Q: What does r²SCAN+rVV10 give for (N2O)(CF4)2(PF5)5 (R3m)?
A: The position of the hole polaron level relative to the valence band edge is 0.70 eV and the E_ST(h⁺) is 0.33 eV.

Task: estimate the r²SCAN+rVV10 result for BaGa4Se7 (Pc).
Answer: position of the hole polaron level relative to the valence band edge 1.08 eV and E_ST(h⁺) 0.31 eV

Q: What does r²SCAN+rVV10 give for Rb3NbSe4 (Pnma)?
A: The position of the hole polaron level relative to the valence band edge is 0.32 eV and the E_ST(h⁺) is 0.079 eV.

Q: What does r²SCAN give for K2ZnGeO4 (Pca21)?
A: The position of the hole polaron level relative to the valence band edge is 1.40 eV and the E_ST(h⁺) is 0.61 eV.

Q: What does r²SCAN+rVV10 give for malayaite (CaSnSiO5)?
A: The position of the hole polaron level relative to the valence band edge is 2.34 eV and the E_ST(h⁺) is 0.953 eV.